Computed values

formula & symmetry & system & theory & remark & result \\
\hline
Hg₂CdS₃ & Cc & p-type transport & r2SCAN + spin-orbit coupling & The undoped crystal's own electrons and holes change the coefficient by 10 μV/K or more up to 10¹⁹ per cm³ at 600 K and up to 10¹⁹ at 900 K, and the second set's often at heavier doping and lower temperature too. Those values, of which some even have their sign reversed, hang on the gap, and on giving electrons and holes the same relaxation time. r2SCAN usually makes a gap too narrow. HSE06 gives these bands a gap of 0.94 eV & Seebeck coefficient at 300 K (doping 1e+18 per cm³) 566 μV/K; Seebeck coefficient at 300 K (doping 1e+19 per cm³) 372 μV/K; Seebeck coefficient at 300 K (doping 1e+20 per cm³) 192 μV/K; Seebeck coefficient at 300 K (doping 1e+21 per cm³) 58 μV/K \\
thulium pyrosilicate (Tm₂Si₂O₇) & C2/m & electrons in the conduction band & HSE06 hybrid DFT & - & Seebeck coefficient at 300 K (doping 1e+18 per cm³) -401 μV/K; Seebeck coefficient at 300 K (doping 1e+19 per cm³) -210 μV/K; Seebeck coefficient at 300 K (doping 1e+20 per cm³) -67 μV/K \\
BaAs₂O₆ & C2/c & p-type transport & HSE06 + spin-orbit coupling & - & Seebeck coefficient at 300 K (doping 1e+18 per cm³) 661 μV/K; Seebeck coefficient at 300 K (doping 1e+19 per cm³) 463 μV/K; Seebeck coefficient at 300 K (doping 1e+20 per cm³) 265 μV/K; Seebeck coefficient at 300 K (doping 1e+21 per cm³) 83 μV/K \\
GaTaF₆ & Fm3̄m & p-type transport & HSE06 + spin-orbit coupling & - & Seebeck coefficient at 300 K (doping 1e+18 per cm³) 628 μV/K; Seebeck coefficient at 300 K (doping 1e+19 per cm³) 430 μV/K; Seebeck coefficient at 300 K (doping 1e+20 per cm³) 238 μV/K; Seebeck coefficient at 300 K (doping 1e+21 per cm³) 87 μV/K \\
pyrochlore Y₂Pt₂O₇ & - & electrons in the conduction band & HSE06 + spin-orbit coupling & - & Seebeck coefficient at 300 K (doping 1e+18 per cm³) -552 μV/K; Seebeck coefficient at 300 K (doping 1e+19 per cm³) -355 μV/K; Seebeck coefficient at 300 K (doping 1e+20 per cm³) -170 μV/K; Seebeck coefficient at 300 K (doping 1e+21 per cm³) -48 μV/K \\
γ-trisilicon tetranitride & - & p-type transport & HSE06 + spin-orbit coupling & - & Seebeck coefficient at 300 K (doping 1e+18 per cm³) 723 μV/K; Seebeck coefficient at 300 K (doping 1e+19 per cm³) 525 μV/K; Seebeck coefficient at 300 K (doping 1e+20 per cm³) 327 μV/K; Seebeck coefficient at 300 K (doping 1e+21 per cm³) 138 μV/K \\
SnSb₂Te₄ & R3̄m & p-type transport & r2SCAN + spin-orbit coupling & The undoped crystal's own electrons and holes change the coefficient by 10 μV/K or more up to 10¹⁸ per cm³ at 300 K, up to 10¹⁹ at 600 K and up to 10²⁰ at 900 K, and the second set's often at heavier doping and lower temperature too. Those values hang on the gap, and on giving electrons and holes the same relaxation time. r2SCAN usually makes a gap too narrow. HSE06 gives these bands a gap of 0.12 eV & Seebeck coefficient at 300 K (doping 1e+19 per cm³) 240 μV/K; Seebeck coefficient at 300 K (doping 1e+20 per cm³) 129 μV/K; Seebeck coefficient at 300 K (doping 1e+21 per cm³) 32 μV/K \\
paraelectric hexagonal YGaO₃ & - & p-type transport & r2SCAN + spin-orbit coupling & - & Seebeck coefficient at 300 K (doping 1e+18 per cm³) 590 μV/K; Seebeck coefficient at 300 K (doping 1e+19 per cm³) 394 μV/K; Seebeck coefficient at 300 K (doping 1e+20 per cm³) 208 μV/K; Seebeck coefficient at 300 K (doping 1e+21 per cm³) 81 μV/K \\